DFT results

1. orthorhombic GeS (Pnma, No. 62), electron carriers: PBEsol on HSE06 bands with spin–orbit coupling carrier drift mobility in the a direction at 300 K 38 cm²/Vs, 300 K charge-carrier drift mobility parallel to the b-axis 46 cm²/Vs, c-axis drift mobility (300 K) 58 cm²/Vs
2. chalcopyrite GaCuS$_{2}$ (I-42d, No. 122), electron carriers: PBEsol on HSE06 bands carrier drift mobility in the a direction at 300 K 910 cm²/Vs, c-axis drift mobility (300 K) 840 cm²/Vs